DFT results

According to r²SCAN, B1 YS has a cell volume (8 atoms) of 168.5 Å³.

At the r²SCAN level, PtSrAs2O5 in Cm, no. 8 shows a cell volume of 291.2 Å³, a number of formula units Z of 2 and a volume per atom of 16.18 Å³.

According to BEEF-vdW, Y2ScNi2 in R-3 has a cell volume (hexagonal axes, Z = 9) of 961.2 Å³.

At the r2SCAN+U+rVV10 level, MgMn3NCl5 in P21/m shows a cell volume of 384.0 Å³ and a number of atoms in the cell of 20.

According to r²SCAN, Ga3Hf4Lu2C3 in Cmcm, no. 63 has a cell volume of 809.3 Å³ and a number of formula units Z of 4.

According to HSE06, In4Cu2SbAsTe4 in C222, no. 21 has a cell volume of 743.5 Å³ and a number of atoms in the cell of 24.

According to r²SCAN, TiPdSi in F-43m has a cell volume (Z = 4) of 199.5 Å³ and a volume per atom of 16.62 Å³.

According to r²SCAN, FeVSrP2 in I-4m2, no. 119 (remark: doubtful) has a cell volume of 185.3 Å³, a number of formula units Z of 2 and a volume per atom of 18.53 Å³.